[rVV10] GeSn2S5Se in P3m1: conventional cell volume (9 atoms) = 208.0 Å³
[SevenNet-l3i5 (machine-learned potential)] AlGaSc2O6 in R3: conventional cell volume (hexagonal axes) = 319.8 Å³, number of formula units Z = 3
[DFT-PBEsol] Li2GeO3 in Cc: conventional cell volume = 254.4 Å³, number of atoms in the cell = 24
[DFT-PBEsol] CdAl2S4 in P-42m: conventional cell volume = 154.1 Å³, number of formula units Z = 1, volume per atom = 22.01 Å³
[PET-OMat-S (machine-learned potential)] LaAlO3 in Imma: conventional cell volume (20 atoms) = 222.8 Å³
[DFT-r2SCAN] Ga2GeTe in I-42d: conventional cell volume (16 atoms) = 424.3 Å³, volume per atom = 26.52 Å³
[DFT-r2SCAN] GaAuSiO5 in Aem2: conventional cell volume (Z = 8) = 965.8 Å³
[DFT-r2SCAN] GaBiO3 in R3m: conventional cell volume (hexagonal axes) = 186.9 Å³, number of formula units Z = 3, volume per atom = 12.46 Å³
[vdW-DF] LaAgCu in P-6m2: conventional cell volume = 73.23 Å³, number of atoms in the cell = 3, volume per atom = 24.41 Å³
[optB86b-vdW] AlNb4C3 MAX phase: conventional cell volume (16 atoms) = 206.7 Å³, volume per atom = 12.92 Å³
[DFT-r2SCAN] Rh2PtO4 in Pm: conventional cell volume = 155.0 Å³, number of atoms in the cell = 14
[DFT-r2SCAN] CdInO2 in R-3m: conventional cell volume (hexagonal axes) = 186.7 Å³, number of atoms in the cell = 12, volume per atom = 15.56 Å³
[r2SCAN+D3] cotunnite-type BaBrCl: conventional cell volume (12 atoms) = 372.1 Å³, volume per atom = 31.01 Å³
[optB88-vdW] RuMo3N4 in P-3m1: conventional cell volume = 81.21 Å³, number of atoms in the cell = 8, volume per atom = 10.15 Å³
[SevenNet-l3i5 (machine-learned potential)] Ni3N in P6322: conventional cell volume = 78.57 Å³, number of atoms in the cell = 8, volume per atom = 9.821 Å³
[PET-OMAD-S (machine-learned potential)] Hg3Zn5S5Se3 in P3m1: conventional cell volume = 360.2 Å³, number of formula units Z = 1